Simulation summary

lanthanum tungsten oxide La6WO12 (R-3) by PET-OMat-S (machine-learned potential) => unit cell volume (hexagonal axes, Z = 3) 927.3 Å³
VCu7 (Fm-3m) by PBEsol => unit cell volume (Z = 4) 377.5 Å³, volume per atom 11.80 Å³
In3AlN4 (Cm) by GFN1-xTB (tight binding) => unit cell volume 257.2 Å³, number of formula units Z 2, volume per atom 16.07 Å³
Pd3Pt9Al4 (Amm2) by PBEsol => unit cell volume 462.5 Å³, number of formula units Z 2, volume per atom 14.45 Å³
scandium aluminum nitride Sc3AlN4 (P4/mmm) by r2SCAN => unit cell volume (8 atoms) 85.76 Å³
SnHg2SeTe2 (P-3m1) by LDA => unit cell volume 156.2 Å³, number of atoms in the cell 6
La8P4Se3 (C2/m) by r²SCAN+D4 => unit cell volume 883.2 Å³, number of formula units Z 2, volume per atom 29.44 Å³
GdCd11AsO8S3 (P1) by r2SCAN => unit cell volume (24 atoms) 456.7 Å³
BiPO4 (Cmcm) by LAK => unit cell volume (24 atoms) 326.0 Å³
calcium magnesium selenide Ca3MgSe4 (Pm-3m) by PBEsol => unit cell volume 193.9 Å³, number of formula units Z 1, volume per atom 24.23 Å³
MgGa2SiN4 (I-42m) by r2SCAN => unit cell volume (16 atoms) 175.4 Å³, volume per atom 10.96 Å³
Ti4InC2S (P-6m2) by r2SCAN => unit cell volume (8 atoms) 110.0 Å³
hafnium tin platinum selenide Hf2SnPtSe8 (P3m1) by rVV10 => unit cell volume 302.7 Å³, number of atoms in the cell 12, volume per atom 25.23 Å³
Ca4La2AlInO2 (I4/mmm) by HISS => unit cell volume 479.7 Å³, number of atoms in the cell 20, volume per atom 23.98 Å³
Mg-Gd-Zn-Al compound Mg4GdZn2Al6 (Immm) by PBE+U => unit cell volume (26 atoms) 515.3 Å³, volume per atom 19.82 Å³
ZnCd3STe3 (R3m) by Stillinger-Weber (force field) => unit cell volume (hexagonal axes) 720.8 Å³, number of atoms in the cell 24, volume per atom 30.03 Å³